Computed values

At the DFT (r2SCAN) level, Mn2PtGa (P4/mmm) shows a DOS at EF with SOC of 0.40 per eV per atom.

According to DFT (r2SCAN), Mn3Pd5Sn2 (R-3m) has a DOS at EF with SOC of 0.41 per eV per atom.

At the DFT (r2SCAN) level, V2Rh9Ir (P4/mmm) shows a DOS at EF with SOC of 0.88 per eV per atom and an atomization energy per atom with SOC of 5.51 eV per atom.

At the DFT (r2SCAN) level, TaZn2Ga (P4/mmm) shows a DOS at EF with SOC of 0.19 per eV per atom.